TiSn7O16 (space group Immm), F on O's site, site 8l at 0 0.19 0.12 by r²SCAN with HSE06 band edges (remark: further charges may be stable) → emission bandwidth at 300 K for hole capture by a center of charge 0 0.62 eV
barium zirconium oxide (Ba2Zr7O16) (space group R-3), barium vacancy by r²SCAN with HSE06 band edges → free-to-bound emission linewidth at 300 K (electron capture in charge state +1) 0.83 eV